First-principles data

PBEsol run on Al₅N₃PAs in R3m finished: unit-cell volume (hexagonal axes, Z = 3) = 420.1 Å³
r2SCAN run on USrBa₂O₆ in R-3 finished: unit-cell volume (hexagonal axes) = 522.9 Å³, number of atoms in the cell = 30
r2SCAN run on SiO₂ in I-43m finished: unit-cell volume (36 atoms) = 673.6 Å³
PBEsol run on AlCu₆Ge in Pmm2 finished: unit-cell volume (Z = 1) = 96.93 Å³
HSE06 run on half-Heusler SnPdHf in F-43m finished: unit-cell volume (Z = 4) = 250.3 Å³
revPBE run on half-Heusler CoTiSb finished: unit-cell volume = 208.3 Å³, number of formula units Z = 4
r2SCAN+rVV10 run on Ruddlesden-Popper SnBa₂O₄ in I4/mmm finished: unit-cell volume = 228.1 Å³, number of formula units Z = 2
PET-MAD-S 1.6 (machine-learned potential) run on ordered Hg₀.₂₅Zn₀.₇₅S₀.₅Te₀.₅ in P3m1 finished: unit-cell volume (16 atoms) = 409.5 Å³
LDA run on Ag4CuBr5 in R3m finished: unit-cell volume (hexagonal axes) = 765.9 Å³, number of atoms in the cell = 30
r2SCAN+rVV10 run on C₂₁H₁₄INO₂S in P-1 finished: unit-cell volume = 896.0 Å³, number of formula units Z = 2
HSE06 run on AuCuBeSiSe₄ in I-4 finished: unit-cell volume (16 atoms) = 336.7 Å³
AM05 run on MgYLa₂ in Pmmm finished: unit-cell volume (4 atoms) = 127.0 Å³